With derived from AMSET without the carriers' screening of phonons (r²SCAN's bands fitted to HSE06's, with spin-orbit coupling), and from the phonons' Boltzmann equation (r²SCAN+rVV10), we obtain for orthorhombic PdSSe (space group P2_12_12_1, no. 19) (temperature: 300) a peak n-type ZT at room temperature with the calculated lattice thermal conductivity of 0.09.